With r2SCAN with HSE06 band edges, we obtain for substitutional Sb on the Se site (SbSe) in cobalt phosphoselenide (CoPSe) in No. 61 (Δμ at the growth limit of lowest defect ΔH<sub>f</sub>) (remark: further charges may be stable) a defect formation energy ΔH<sub>D</sub>,q (q = 0, E<sub>F</sub> = E<sub>V</sub>) of 1.66 eV and a defect formation energy ΔH<sub>D</sub>,q (q = -1, E<sub>F</sub> = E<sub>V</sub>) of 1.67 eV.

With DFT (r2SCAN), we obtain for orthorhombic lanthanum dititanate in No. 36 a frequency of the most intense Raman mode of 225 cm⁻¹, a Raman peak area percent (strongest line) of 11, a Raman efficiency dS/dΩ of the most intense line of 360 ×10⁻⁹ per cm per sr, a summed Raman efficiency ΣS_i (all peaks) of 3400 ×10⁻⁹ per cm per sr and an average electronic dielectric constant of 5.15.

Calculations on AsAuCs<sub>2</sub> in No. 63 with DFT (r2SCAN) yield a ρ of 6.020 g cm⁻³, a mean distance to the closest neighbouring atom of 3.100 Å, an a of 11.15 Å, a unit-cell parameter b of 7.817 Å, a unit cell dimension c of 6.809 Å and a mean As-site bond distance (CN = 2) of 2.501 Å.

With r2SCAN + spin-orbit coupling, we obtain for conduction electrons in scheelite-type potassium periodate a Seebeck coefficient α for a doping density of 1e+18/cm³ at 600 K of -546 μV K⁻¹, a Seebeck coefficient α for a doping density of 1e+19/cm³ at 600 K of -349 μV K⁻¹, a Seebeck coefficient α for a doping density of 1e+20/cm³ at 600 K of -166 μV K⁻¹ and a Seebeck coefficient α for a doping density of 1e+21/cm³ at 600 K of -49 μV K⁻¹.